According to optPBE-vdW, Ru<sub>2</sub>NiAl (space group P4/mmm, #123) has a near-Fermi-level density of states (DOS, window half-width ≈ 0.2 eV) of 0.923 states/eV per atom, a ⟨v<sub>F</sub>⟩ of 3.509 10⁵ m/s, a G<sub>VRH</sub> of 107.1 GPa, a Young's modulus (Voigt–Reuss–Hill average) of 276.3 GPa, an elastic stiffness c11 of 401.8 GPa and an elastic stiffness c12 of 76.63 GPa. According to r2SCAN+rVV10, Ti<sub>2</sub>AlN(0001) on top of hexagonal CdSe(0001)B, coincidence cell 2 has a d<sub>min</sub> (film–substrate) of 2.54 angstrom and a potential step due to the interface dipole of -0.0857 eV.